Simulation summary

Within r²SCAN, FeMnSb in Pnma is found to have a N(EF) of 0.32 per eV per atom.
GaInCu₂Pd₂Zr₂ in P4̄m2 was studied in r²SCAN, where its N(EF) equals 0.35 per eV per atom.
Within r²SCAN, Ga₃RhRu₂Sc₃ in P6̄2m is found to have a N(EF) of 0.60 per eV per atom.
Within r²SCAN, Sc2V2Ge2C in I4/mmm is found to have a N(EF) of 0.49 per eV per atom.
Sn₃Mg₄ in Immm was studied in r²SCAN, where its N(EF) equals 0.35 per eV per atom.
Within r2SCAN+rVV10, U₃Fr₂S₆ in C2/m is found to have a N(EF) of 0.34 per eV per atom.
Within r²SCAN, Ni₂CaGe₂ in I4/mmm is found to have a N(EF) of 0.58 per eV per atom.
CoSe₅ in P2/m was studied in r²SCAN, where its N(EF) equals 0.51 per eV per atom.
ZnPd₃Sr₃ in C2/m was studied in r²SCAN, where its N(EF) equals 0.35 per eV per atom.
La2AgAu3 in Imm2 was studied in r²SCAN, where its N(EF) equals 0.49 per eV per atom.
Pt₆Ti₅Hf in Cmmm was studied in r²SCAN, where its N(EF) equals 0.57 per eV per atom.
PdYSr₂O₆ in P2₁/c was studied in r²SCAN, where its N(EF) equals 0.53 per eV per atom.
MnNbSi in P4/nmm was studied in r²SCAN, where its N(EF) equals 0.49 per eV per atom.
NiFeLaP₂ in I4̄m2 was studied in r²SCAN, where its N(EF) equals 0.57 per eV per atom.
Within r²SCAN, InCe₂ in P6₃/mmc is found to have a N(EF) of 0.74 per eV per atom.
Zn₂YbP₂ in P3̄m1 was studied in r²SCAN, where its N(EF) equals 0.15 per eV per atom.
ZnCuIrMg in F4̄3m was studied in r²SCAN, where its N(EF) equals 0.32 per eV per atom.
Within r²SCAN, Zn₄Pt in I4/m is found to have a N(EF) of 0.21 per eV per atom.
Zr3TaRu4 in Pmmm was studied in r²SCAN, where its N(EF) equals 0.48 per eV per atom.
Within r²SCAN, Zn₁₁FeLa in C2/m is found to have a N(EF) of 0.29 per eV per atom.
PuCe₂K₂Se₆ in C2/m was studied in r2SCAN+rVV10, where its N(EF) equals 1.27 per eV per atom.
Cu₂Y in Imma was studied in r²SCAN, where its N(EF) equals 0.61 per eV per atom.
Zn₃MgSc₂ in P3̄m1 was studied in r²SCAN, where its N(EF) equals 0.57 per eV per atom.
Bi₂Zr in I4/mcm was studied in r2SCAN+rVV10, where its N(EF) equals 0.21 per eV per atom.
Within r²SCAN, shandite-type Sn₂Ni₃S₂ is found to have a N(EF) of 0.40 per eV per atom.
Al₄Ce in I4/mmm was studied in r²SCAN, where its N(EF) equals 0.74 per eV per atom.
BaLaIn in P4/nmm was studied in r²SCAN, where its N(EF) equals 0.80 per eV per atom.
Within r²SCAN, RhPdIn2 in P4/mmm is found to have a N(EF) of 0.49 per eV per atom.
Pd₈Nb in I4/mmm was studied in r²SCAN, where its N(EF) equals 0.64 per eV per atom.
Within r²SCAN, Zn₂Mg₅Ca in Immm is found to have a N(EF) of 0.38 per eV per atom.
Within r²SCAN, Ga₂Ni₉W in P4/mmm is found to have a N(EF) of 0.26 per eV per atom.
Within r²SCAN, Sr2PtGaN in P21/m is found to have a N(EF) of 0.31 per eV per atom.